Calculated properties

SnGeF4 (Aem2); r²SCAN+rVV10; unit cell volume 385.7 Å³; number of formula units Z 4
Fr2Ga2Sb2O (C2/m, no. 12); AM05; volume of the conventional unit cell (Z = 2) 441.9 Å³
BaCu4As2 (R-3m); r²SCAN; cell volume V (hexagonal axes) 375.5 Å³; number of atoms in the cell 21
CaFeB14 (Imma); r²SCAN; unit cell volume 510.7 Å³; number of formula units Z 4
IrNi (P4/mmm, no. 123); N12; unit cell volume (Z = 1) 24.62 Å³
S2O3Cl4 (P-1); r²SCAN+D4; unit cell volume 382.1 Å³; number of formula units Z 2
ZrCo2P2 (I4/mmm, no. 139); r²SCAN; unit cell volume (10 atoms) 126.5 Å³
CsTaS3 (Pna21, no. 33); r²SCAN; unit cell volume (Z = 4) 608.6 Å³
Nb2Si2CGe3 (Cmm2); PBE; conventional cell volume (Z = 4) 548.3 Å³; volume per atom 17.13 Å³
Cs2NaSbBr6 (Fm-3m); HSE06; cell volume 1497 Å³; number of formula units Z 4
PbGdAgTe3 (P21/m, no. 11); r²SCAN+rVV10; unit-cell volume (12 atoms) 372.0 Å³
Cd3Pt4In (I4/mmm, no. 139); r²SCAN; cell volume (16 atoms) 274.0 Å³
GeSiCSn (Cm); PBE; cell volume V 455.5 Å³; number of atoms in the cell 24
Fe7Ni (Cmmm); PET-OMat-S (machine-learned potential); volume of the conventional unit cell (Z = 2) 182.6 Å³
CsAl3O5 (C2/c, no. 15); r²SCAN; volume of the conventional unit cell (Z = 8) 1182 Å³; volume per atom 16.42 Å³
MgZn4Se5 (R3m, no. 160); r²SCAN; unit cell volume (hexagonal axes) 702.3 Å³; number of atoms in the cell 30; volume per atom 23.41 Å³
MgHf2C (R3m); SevenNet-0 (machine-learned potential); unit cell volume (hexagonal axes, 12 atoms) 223.4 Å³; volume per atom 18.62 Å³
TaRu2Al (P4/mmm, no. 123); r²SCAN; cell volume 58.20 Å³; number of formula units Z 1
SrCaTe2 (P4/mmm, no. 123); PBEsol; unit cell volume 134.8 Å³; number of formula units Z 1
Eu3Sm2Sn3 (P63/mcm, no. 193); PBE+U; unit cell volume 543.5 Å³; number of atoms in the cell 16
NaLiBe2Sb2 (P-3m1); MACE-MPA-0 (machine-learned potential); unit cell volume 117.5 Å³; number of formula units Z 1
KInS2 (C2/c, no. 15); r²SCAN; unit cell volume 1816 Å³; number of atoms in the cell 64
Hf4AlC2N (P63mc, no. 186); r²SCAN; cell volume V 227.4 Å³; number of formula units Z 2
CaZnO2 (R3m, no. 160); PBEsol; cell volume V (hexagonal axes) 172.5 Å³; number of formula units Z 3
Cd4SnS5 (I4/mmm, no. 139); r²SCAN; unit-cell volume 421.6 Å³; number of atoms in the cell 20
Sc2MgPd4In (P4/mmm, no. 123); r²SCAN; unit cell volume (8 atoms) 137.1 Å³; volume per atom 17.14 Å³
H4P2O3Cl2 (P1, no. 1); r²SCAN+D3; unit-cell volume (Z = 1) 180.5 Å³; volume per atom 16.41 Å³
KLiSn4I10 (I422, no. 97); r²SCAN; unit cell volume (32 atoms) 1239 Å³
Sc2HfGa (P4/mmm, no. 123); r²SCAN; volume of the conventional unit cell 83.90 Å³; number of formula units Z 1; volume per atom 20.98 Å³
LaGa6 (Pm-3m, no. 221); WC; unit-cell volume 201.7 Å³; number of atoms in the cell 7; volume per atom 28.81 Å³
Sr2Rh2Pd (Immm, no. 71); PET-OMat-S (machine-learned potential); cell volume V 232.9 Å³; number of atoms in the cell 10
CsKCdPbO4 (P2/m); r²SCAN; cell volume V (Z = 1) 137.1 Å³